r2SCAN+rVV10 shifted to the HSE06 gap gives CsDySiS4 (space group #19) a refractive index along the a axis at 589 nm of 2.25, a refractive index along the b axis at 589 nm of 2.21 and a nc(589 nm) of 2.18. r2SCAN+rVV10 shifted to the HSE06 gap gives RbSrNpBr6 (space group #163) an index of refraction at 589 nm for light polarized perpendicular to the c-axis of 1.70 and a nc(589 nm) of 1.68. r2SCAN shifted to the HSE06 gap + SOC predicts that Bi2ZnSnO6 (space group #14) has a refractive index along the b axis at 589 nm of 2.51, a nc(589 nm) of 2.56 and an index of refraction for 589 nm light polarized perpendicular to the bc-plane of 2.57. r2SCAN shifted to the HSE06 gap gives Na2YRhO4 (space group P2/m) a principal refractive index at 589 nm (axis nearly normal to the ab plane) of 2.00, a real part of the refractive index at 589 nm with the electric field 5° off the a axis of 2.14 and a refractive index along the b axis at 589 nm of 2.26. r2SCAN shifted to the HSE06 gap gives NaCd4P3 (space group R-3m) an index of refraction at 589 nm for light polarized perpendicular to the c-axis of 4.22 and a nc(589 nm) of 4.19. r2SCAN+rVV10 shifted to the HSE06 gap gives C16H12N4O4Zn (space group #15) a refractive index n for 589 nm light polarised at 15° to the c axis of 1.63, a refractive index along the b axis at 589 nm of 1.84 and a real part of the refractive index at 589 nm with the electric field 19° off the a axis of 1.95. r2SCAN shifted to the HSE06 gap predicts that Rb3NaPbO4 (space group #14) has a refractive index n for 589 nm light polarised at 8° to the c axis of 1.83, a refractive index at 589 nm nearly parallel to a* of 1.86 and a refractive index along the b axis at 589 nm of 1.86. r2SCAN+rVV10 shifted to the HSE06 gap predicts that (NH4)2S2O8 (space group P21/c) has a refractive index along the b axis at 589 nm of 1.55, a refractive index n for 589 nm light polarised at 60° to the c axis of 1.56 and a real part of the refractive index at 589 nm with the electric field 23° off the a axis of 1.66. In experiments on it, the refractive index is 1.5016 (monoclinic, at 589 nm, anisotropic crystal). r2SCAN+rVV10 shifted to the HSE06 gap gives RbScCl4 (space group #60) a refractive index along the a axis at 589 nm of 1.67, a refractive index along the b axis at 589 nm of 1.68 and a nc(589 nm) of 1.65. r2SCAN+rVV10 shifted to the HSE06 gap gives C9H17CoN6 (space group #2) a refractive index n for 589 nm light polarised at 37° to the c axis of 1.61, a refractive index at 589 nm in a direction 20° from the b axis of 1.66 and a real part of the refractive index at 589 nm with the electric field 35° off the a axis of 1.71. r2SCAN+rVV10 shifted to the HSE06 gap gives C29H20CoN2O3P (space group #5) a refractive index along the b axis at 589 nm of 1.80, a refractive index n for 589 nm light polarised at 5° to the c axis of 1.86 and a refractive index at 589 nm nearly parallel to a* of 1.88. r2SCAN shifted to the HSE06 gap + SOC predicts that Tl3La2BiS6 (space group #12) has a refractive index along the b axis at 589 nm of 3.53, a real part of the refractive index at 589 nm with the electric field 53° off the a axis of 3.58 and a refractive index n for 589 nm light polarised at 35° to the c axis of 3.73. r2SCAN shifted to the HSE06 gap predicts that KLaPdO3 (space group #12) has a refractive index n for 589 nm light polarised at 4° to the c axis of 2.03, a refractive index at 589 nm nearly parallel to a* of 2.30 and a refractive index along the b axis at 589 nm of 2.42. r2SCAN+rVV10 shifted to the HSE06 gap gives Li2LaPuSe4 (space group #10) a refractive index along the b axis at 589 nm of 2.87. r2SCAN shifted to the HSE06 gap + SOC gives K5I4Cl (space group #71) a refractive index along the a axis at 589 nm of 1.73, a refractive index along the b axis at 589 nm of 1.73 and a nc(589 nm) of 1.74. r2SCAN shifted to the HSE06 gap predicts that Pb7V4O8F18 (space group #14) has a refractive index along the b axis at 589 nm of 1.97, a refractive index n for 589 nm light polarised at 12° to the c axis of 2.04 and a real part of the refractive index at 589 nm with the electric field 42° off the a axis of 2.11.